Computed values

crystal, space group, theory, result
MnTe2S6, "C2/m, No. 12", r²SCAN+rVV10 shifted to the HSE06 gap, static refractive index n(0) 4.14; electronic contribution to the dielectric constant 17.2; RI at 589 nm 3.73; long-wavelength Δn 1.201; birefringence at 589 nm 0.714; direct absorption onset at α = 1 μm⁻¹ 0.56 eV
La6IrCl11, "C2/m, No. 12", r²SCAN+rVV10, dNN(La–Ir) 2.57 angstrom; dNN(La–Cl) 2.88 angstrom